{"compound": "Ca4N2F", "space_group": "P4/mmm", "method": "r2SCAN", "current spin polarization (I_maj − I_min)/(I_maj + I_min) [%]": -93, "ωp,min over all directions [eV]": 0.51, "largest principal plasma frequency [eV]": 0.75, "ρλ figure of merit [10⁻¹⁶ Ω m²]": 207.3, "product of bulk resistivity and mean free path along the most favourable axis [10⁻¹⁶ Ω m²]": 172.7, "ρ0λ along the worst transport axis [10⁻¹⁶ Ω m²]": 346.2}
{"compound": "Nb2NaO4", "space_group": "Imm2", "method": "r2SCAN", "current spin polarization (I_maj − I_min)/(I_maj + I_min) [%]": -17, "ωp,min over all directions [eV]": 0.35, "largest principal plasma frequency [eV]": 2.93, "ρλ figure of merit [10⁻¹⁶ Ω m²]": 23.2, "product of bulk resistivity and mean free path along the most favourable axis [10⁻¹⁶ Ω m²]": 15.6, "ρ0λ along the worst transport axis [10⁻¹⁶ Ω m²]": 562.1}